Simulation summary

Q: What does r2SCAN give for AgTi₄P₆O₂₄ [P-1]?
A: The P–O nearest-neighbor distance is 1.51 angstrom, the Ti–O nearest-neighbor distance is 1.86 angstrom and the Ag–O nearest-neighbor distance is 2.26 angstrom.

Task: estimate the r2SCAN result for lead tetraborate [Pmn2₁].
Answer: B–O nearest-neighbor distance 1.42 angstrom and Pb–O nearest-neighbor distance 2.48 angstrom

Task: estimate the r²SCAN+rVV10 result for CdPb₂O₂IBr [Cm].
Answer: distance to the convex hull 5 meV/atom, atomization energy per atom 3.49 eV per atom, ρ_calc 7.50 g/cm^3 and formation energy with SOC -1.102 eV per atom

Q: What does r²SCAN+rVV10 give for In₂TeSe [P-6m2] (600 K)?
A: The median speed of the phonons responsible for heat conduction along the hardest heat-flow direction is 1.0 km s⁻¹ and the median phonon lifetime (heat-carrying modes, minimum-κ direction) is 36 ps.

Task: estimate the r²SCAN+rVV10 with HSE06 band edges result for TiAl₃(101) [I4/mmm] on a HgCdTe₂(001) [P-4m2] [zincblende (100)] substrate (remark: this method failed a lab check: a barrier's change between two metals on one substrate).
Answer: Φ_Bn -0.29 eV and Φ_Bp 0.72 eV

Q: What does r2SCAN give for NaGdGe2O6 [C2/c]?
A: The magnetization M is 0.0 μ_B/atom.

Task: estimate the LAK result for Rh₂Ba₂Si₃Ge₃ [C2] (remark: doubtful: it includes the strain energy of another functional's geometry).
Answer: enthalpy of formation -0.4 eV per atom

Task: estimate the r²SCAN+rVV10 result for InAgGeSe₄ [I-4].
Answer: enthalpy of formation -0.4 eV per atom

Task: estimate the r²SCAN shifted to the HSE06 gap+SOC result for Rb₂PbSe₂O₈ [R-3m].
Answer: optical absorption edge at 1 μm⁻¹ (direct transitions only) 5.26 eV, computed blueshift of the absorption onset from the bandgap 0.36 eV, optical absorption edge at 10 μm⁻¹ (direct transitions only) 5.27 eV, direct contribution to the absorption coefficient at 589 nm 0.00 per μm and ideal PCE at 0.5 μm absorber thickness (direct transitions only) 0.0 %

Task: estimate the Boltzmann equation in r²SCAN+rVV10 result for Be₃PoTe₂ [Imm2].
Answer: coherence fraction κ_C/(κ_P + κ_C) at 300 K from r2SCAN BTE calculations 0.17 %, ratio of κ_L in the most conductive direction to that in the least conductive at 300 K (Boltzmann transport, r²SCAN) 1.49, minimum principal component of κ_ph(300 K) from the BTE at the r²SCAN level 30.26 W m-1 K-1, average phonon linewidth-to-frequency ratio at 300 K from the Boltzmann transport equation with r2SCAN 0.30 % and average lattice thermal conductivity at 300 K (r2SCAN+rVV10) 35.7 W m-1 K-1

Q: What does r²SCAN+rVV10 give for ScTeCl [Pmmn]?
A: The distance to the convex hull is 42 meV/atom, the atomization energy per atom is 4.55 eV per atom, the ρ_calc is 4.03 g/cm^3 and the formation energy with SOC is -1.869 eV per atom.

Task: estimate the r2SCAN result for WIn₂O₆ [P4₂/mnm].
Answer: highest polar longitudinal optical phonon frequency 762 cm⁻¹

Q: What does r2SCAN give for InAuAg₂ [I-4m2]?
A: The spectral reflectance R(λ) at 450 nm is 65 %, the spectral reflectance R(λ) at 550 nm is 70 %, the spectral reflectance R(λ) at 633 nm is 73 % and the spectral reflectance R(λ) at 650 nm is 74 %.

Q: What does r2SCAN give for In₃P₂As [P-3m1] (uniaxial [0001] strain of -0.5%)?
A: The density of states N(E) averaged over approximately E_F ± 0.2 eV is 0.449 states/eV per atom, the direction-averaged Drude plasma frequency is 5.857 eV, the ħω_p,ab is 5.915 eV, the bare c-axis plasma frequency ω_p,c is 5.739 eV, the (ρλ)_avg over directions is 11.59 10⁻¹⁶ Ω m² and the in-plane ρλ product is 11.46 10⁻¹⁶ Ω m².

Q: What does PBEsol give for scheelite-type lutetium orthovanadate [I4₁/a] (ε_biax = -1.2% in the (110) plane)?
A: The total energy per atom referenced to zero strain is 2.355 meV/atom and the average in-plane stress (σ_xx + σ_yy)/2 (tensile > 0) is -2.574 GPa.

Task: estimate the r2SCAN result for ZnCuSr₂O₄ [P4/mmm] (same cell size and shape as Ba₂CuZnO₄).
Answer: lowest zone-centre optic mode frequency (negative when imaginary) -50.57 cm⁻¹